DFT results

Crystal; Symmetry; Theory; Result
Ba₂CoO₆W; Fm3̄m; B3LYP; cell volume (Z = 4) 551.6 Å³
CoNi₃Pt₄; P1; EAM (force field); cell volume (Z = 1) 101.4 Å³
VGe₂ (vanadium digermanide); I4/mmm; DFT-r2SCAN; "cell volume 86.81 Å³; number of atoms in the cell 6"
BiSbS4; P1; r2SCAN+D3(BJ); "cell volume 285.8 Å³; number of formula units Z 2; volume per atom 23.81 Å³"
CsCuF2; R-3m; PBE+D3(BJ); cell volume (hexagonal axes, 12 atoms) 212.8 Å³
CaScTh₂; Pmmn; DFT-r2SCAN; "cell volume 2596 Å³; number of formula units Z 20; volume per atom 32.45 Å³"
NbPd; P4/nmm; MS-B86bl; "cell volume 65.64 Å³; number of formula units Z 2"
CGe₄Si₅; R3m; SevenNet-l3i5 (machine-learned potential); "cell volume (hexagonal axes) 586.1 Å³; number of formula units Z 3; volume per atom 19.54 Å³"
BeGeN₂; P4₁2₁2; DFT-r2SCAN; cell volume (16 atoms) 154.2 Å³
Cr2Ir2C; R-3m; MACE-MPA-0 (machine-learned potential); "cell volume (hexagonal axes) 174.5 Å³; number of atoms in the cell 15"
AgS₃U; Pnma; DFT-r2SCAN; "cell volume 451.0 Å³; number of atoms in the cell 20; volume per atom 22.55 Å³"
CaPtSi₂; Cmcm; DFT-r2SCAN; "cell volume 297.9 Å³; number of formula units Z 4"
Cl₃CuLi₂; I4/mmm; DFT-r2SCAN; "cell volume 197.6 Å³; number of formula units Z 2"
Cd2Cu3Si; P63/mmc; MACE-MPA-0 (machine-learned potential); cell volume (12 atoms) 180.4 Å³
Bi₂CsLi₅; P3m1; DFT-HSE06; "cell volume 227.9 Å³; number of formula units Z 1; volume per atom 28.49 Å³"
CdMg₅S₆; R3; r2SCANh; cell volume (hexagonal axes, 36 atoms) 829.4 Å³